First-principles data

H₃Li₃O₃W (space group R3, rhombohedral); MACE-MPA-0 (machine-learned potential); unit cell volume (hexagonal axes) 319.6 Å³; number of formula units Z 3; volume per atom 10.65 Å³
In₂NZr₄ (space group I4₁/amd, tetragonal); r2SCAN meta-GGA; unit cell volume (28 atoms) 547.4 Å³
ordered Ga₀.₂₅Al₀.₇₅P₀.₇₅As₀.₂₅ (space group Pm, monoclinic); HSE06 hybrid DFT; unit cell volume 168.7 Å³; number of atoms in the cell 8
Al₂Ca₃Ge₂ (space group Immm, orthorhombic); DFT (PBE); unit cell volume (Z = 2) 351.0 Å³; volume per atom 25.07 Å³
AgAuY (space group Cmcm, orthorhombic); HSE06 hybrid DFT; unit cell volume 260.9 Å³; number of formula units Z 4
BiTiZr₂ (space group Cmcm, orthorhombic); PET-MAD-S 1.6 (machine-learned potential) (remark: doubtful: it relaxed to a cell whose proportions differ from the given one's by over 8%); unit cell volume (Z = 4) 367.4 Å³
MnO₂ (space group P4₂nm, tetragonal); DFT (PBE); unit cell volume (6 atoms) 56.54 Å³; volume per atom 9.423 Å³
Cu₃P₄Zn₃ (space group P4̄3m, cubic); PET-OMat-S (machine-learned potential); unit cell volume 168.9 Å³; number of formula units Z 1
As₂Cu₆La (space group P4/mmm, tetragonal); PET-OMAD-S (machine-learned potential); unit cell volume 136.5 Å³; number of atoms in the cell 9
PbS₃ (space group P2₁/m, monoclinic); optB86b-vdW; unit cell volume 202.2 Å³; number of atoms in the cell 8; volume per atom 25.27 Å³
Mo₂N₄NbZr (space group Cmmm, orthorhombic); DFT (PBEsol); unit cell volume 167.1 Å³; number of atoms in the cell 16
Rb2PdP2 (space group Cmcm); r2SCAN+rVV10; unit cell volume (20 atoms) 562.6 Å³
Ir₅Ni (space group Cmmm, orthorhombic); PET-OMAD-S (machine-learned potential); unit cell volume (Z = 2) 162.8 Å³
rock-salt InN (space group Fm3̄m, cubic); DFT-LDA; unit cell volume (Z = 4) 97.20 Å³
ordered Zn₂SbI₀.₅Br₀.₅ (space group I4̄, tetragonal); r2SCAN meta-GGA; unit cell volume (16 atoms) 475.9 Å³
C₁₈H₁₉F₂FeN₆O₃S₂ (space group Cc, monoclinic); r2SCAN+rVV10; unit cell volume 2053 Å³; number of atoms in the cell 204